Calculated properties

r2SCAN+rVV10 run on Sc2Zr2O (space group Fd-3m) finished: volume of the conventional unit cell (40 atoms) = 822.0 Å³, volume per atom = 20.55 Å³
PET-OMAD-S (machine-learned potential) run on In2PSb (space group Pmn2_1, no. 31) finished: cell volume = 236.8 Å³, number of formula units Z = 2
r²SCAN run on Er2LuC2 (space group P-3m1) finished: cell volume (Z = 2) = 190.5 Å³
r2SCAN+rVV10 run on Ca2SnS (space group R-3m, no. 166) finished: unit cell volume (hexagonal axes) = 321.0 Å³, number of atoms in the cell = 12
revTPSS run on potassium orthotungstate (K2WO4) (space group C2/m, no. 12) finished: volume of the unit cell (Z = 4) = 530.3 Å³
GGA-PBEsol run on tetragonal diplatinum silicide finished: unit cell volume (Z = 2) = 91.83 Å³
HSE12s run on TaRu2In (space group Fm-3m, no. 225) finished: volume of the conventional unit cell (Z = 4) = 249.4 Å³
r2SCAN+rVV10 run on CaZrSb2 (space group R3m) finished: unit-cell volume (hexagonal axes) = 340.2 Å³, number of formula units Z = 3
LDA run on HfTiN2 (space group R3m, no. 160) finished: unit cell volume (hexagonal axes) = 153.7 Å³, number of formula units Z = 3
PET-MAD-S 1.6 (machine-learned potential) run on cubic barium difluoride (space group Fm-3m, no. 225) finished: conventional cell volume = 237.3 Å³, number of atoms in the cell = 12
GGA-PBEsol run on half-Heusler LiZnAs (space group F-43m) finished: cell volume = 202.8 Å³, number of atoms in the cell = 12
LDA run on tetragonal Bi2Pd finished: conventional cell volume = 143.7 Å³, number of atoms in the cell = 6
GGA-PBE run on Sn2GeSiTe8 (space group Pmmm) finished: unit cell volume = 401.7 Å³, number of formula units Z = 1
GGA-PBEsol run on Cr3Ge (space group Pm-3m) finished: unit cell volume (Z = 1) = 47.54 Å³, volume per atom = 11.88 Å³
r2SCAN+rVV10 run on TaIrCo4 (space group F-43m, no. 216) finished: volume of the conventional unit cell = 293.0 Å³, number of formula units Z = 4
GGA-PBEsol run on CaMg2CdO4 (space group Cmmm, no. 65) finished: unit cell volume (Z = 2) = 185.5 Å³
MACE-MPA-0 (machine-learned potential) run on monoclinic indium digermanate finished: volume of the unit cell = 296.5 Å³, number of atoms in the cell = 22
GGA-PBE run on MnHfO3 (space group R-3, no. 148) finished: cell volume V (hexagonal axes, 30 atoms) = 369.0 Å³, volume per atom = 12.30 Å³
GGA-PBE run on MgBe5N4 (space group P2_1/m, no. 11) finished: unit-cell volume = 148.8 Å³, number of atoms in the cell = 20
PET-OMat-S (machine-learned potential) run on MoRh4Cu (space group I422, no. 97) finished: unit cell volume = 175.8 Å³, number of formula units Z = 2
GGA-PBEsol run on VCo2Ga (space group Fm-3m) finished: unit cell volume = 183.6 Å³, number of atoms in the cell = 16, volume per atom = 11.48 Å³
GGA-PBEsol run on Cu2CdO4 (space group I4_1/amd, no. 141) finished: volume of the conventional unit cell (28 atoms) = 341.5 Å³
r²SCAN run on Sc3Ni6Al2 (space group Im-3m, no. 229) finished: unit-cell volume (44 atoms) = 623.9 Å³
r²SCAN run on Co4GaGe3 (space group R3, no. 146) finished: volume of the unit cell (hexagonal axes, 24 atoms) = 294.0 Å³
CHGNet 0.3.0+D3(BJ) (machine-learned potential) run on InAlS3 (space group Cm, no. 8) finished: unit cell volume = 203.1 Å³, number of formula units Z = 2
GGA-PBE run on Na3LiBrCl3 (space group Ima2, no. 46) finished: unit cell volume = 931.8 Å³, number of formula units Z = 4
r²SCAN run on U2Cu2As3O (space group P4/nmm, no. 129) finished: unit cell volume (Z = 2) = 279.8 Å³, volume per atom = 17.49 Å³
r2SCAN+rVV10 run on K2SrCdSb2 (space group Pmc2_1, no. 26) finished: cell volume = 397.6 Å³, number of atoms in the cell = 12, volume per atom = 33.13 Å³
GGA-PBE run on Ti2CSn MAX phase finished: unit cell volume (8 atoms) = 120.6 Å³, volume per atom = 15.07 Å³
HSE03 run on HfCrP (space group P-62m, no. 189) finished: unit cell volume (9 atoms) = 126.8 Å³
AM05 run on HfCuCd (space group P4/nmm, no. 129) finished: unit cell volume (Z = 2) = 108.8 Å³
GGA-PBEsol run on LuCuAl (space group P6_3/mmc, no. 194) finished: volume of the conventional unit cell (6 atoms) = 107.7 Å³